First-principles data

formula & symmetry & method & ρ_calc [g/cm^3] & total density of states (TDOS) at EF [per eV per atom] \\
\hline
sodium strontium mercury antimonide Na₂SrHgSb₂ & No. 156 & PBEsol & 5.84 & 0.03 \\
scandium cobalt nickel boride Sc₂Co₈Ni₁₃B₆ & No. 225 & PBEsol & 8.15 & 0.93 \\